Computed values

Calculations on monoclinic InGaAl2N4 [Pm] with DFT (r2SCAN) yield a conventional cell volume of 95.08 Å³, a number of formula units Z of 1 and a volume per atom of 11.88 Å³.
Calculations on orthorhombic CdMn2O4 [Imma] with DFT (r2SCAN) yield a volume of the unit cell of 329.0 Å³, a number of formula units Z of 4 and a volume per atom of 11.75 Å³.
With r2SCAN+rVV10, we obtain for PtTlF6 [C2/m] a cell volume V of 211.5 Å³ and a number of atoms in the cell of 16.
Calculations on rhombohedral CaSn2N2 [R-3m] with vdW-DF2 yield a volume of the conventional unit cell (hexagonal axes, 15 atoms) of 310.4 Å³.
With hybrid DFT (HSE06), we obtain for rhombohedral ordered Mg0.4Hg0.2Zn0.4Te [R3m] a cell volume V (hexagonal axes, 30 atoms) of 963.7 Å³.
Calculations on rhombohedral CaLa2SiO6 [R-3] with hybrid DFT (HSE06) yield a cell volume (hexagonal axes, 30 atoms) of 370.3 Å³ and a volume per atom of 12.34 Å³.
With r2SCAN+U, we obtain for FeV2O6 [C2/m] a unit-cell volume (Z = 2) of 203.8 Å³.
Calculations on SrCa3Sn4O12 [Pm] with hybrid DFT (HSE06) yield a volume of the unit cell (20 atoms) of 251.2 Å³.